{"formula": "Ni3Ag3Sn2 intermetallic", "sg": "Pmm2", "xc": "GGA-PBE", "unit cell volume [Å³]": 131.7, "number of formula units Z": 1}
{"formula": "sodium vanadium oxide (NaVO2)", "sg": "C2/m", "xc": "GGA-PBEsol", "conventional cell volume [Å³]": 80.08, "number of atoms in the cell": 8, "volume per atom [Å³]": 10.01}
{"formula": "scandium lanthanum nitride (Sc3LaN)", "sg": "Pm-3m", "xc": "DFT-LDA", "volume of the unit cell [Å³]": 93.48, "number of atoms in the cell": 5}
{"formula": "Pb2MgS2Se", "sg": "P-3m1", "xc": "PET-OMAD-S (machine-learned potential)", "volume of the conventional unit cell (6 atoms) [Å³]": 141.9, "volume per atom [Å³]": 23.66}
{"formula": "SnTl2P2S6", "sg": "P-3", "xc": "rev-vdW-DF2", "unit-cell volume (11 atoms) [Å³]": 269.5}
{"formula": "γ-Ge3N4", "xc": "LAK", "conventional cell volume (56 atoms) [Å³]": 572.4, "volume per atom [Å³]": 10.22}
{"formula": "ZrGa2 intermetallic", "sg": "Cmmm", "xc": "r²SCAN", "unit cell volume [Å³]": 212.4, "number of formula units Z": 4}
{"formula": "tantalum molybdenum boride (TaMo2B3)", "sg": "Cmcm", "xc": "GGA-PBE", "unit cell volume (Z = 4) [Å³]": 257.0, "volume per atom [Å³]": 10.71}
{"formula": "barium magnesium bismuth fluoride (BaMgBiF)", "sg": "P4/nmm", "xc": "SOGGA", "unit cell volume (Z = 2) [Å³]": 205.9}
{"formula": "CeOF2", "sg": "P21/c", "xc": "r²SCAN", "conventional cell volume (Z = 4) [Å³]": 204.6, "volume per atom [Å³]": 12.79}
{"formula": "Ta2CSb", "sg": "P63/mmc", "xc": "SevenNet-0 (machine-learned potential)", "cell volume (Z = 2) [Å³]": 127.9}
{"formula": "spinel ZnIn2O4", "sg": "Fd-3m", "xc": "revPBE+D3(BJ)", "unit cell volume [Å³]": 734.4, "number of formula units Z": 8}
{"formula": "CoInSn2 intermetallic", "sg": "Immm", "xc": "r²SCAN", "unit cell volume (16 atoms) [Å³]": 345.6}
{"formula": "AlGaIn2Sb3As", "sg": "P1", "xc": "PBEsol0", "cell volume V (8 atoms) [Å³]": 233.9, "volume per atom [Å³]": 29.24}
{"formula": "lithium silver chloride (Li2AgCl)", "sg": "Cmcm", "xc": "GGA-PBEsol", "volume of the conventional unit cell (Z = 4) [Å³]": 275.9}
{"formula": "Si", "xc": "r²SCAN", "unit cell volume [Å³]": 161.0, "number of atoms in the cell": 8}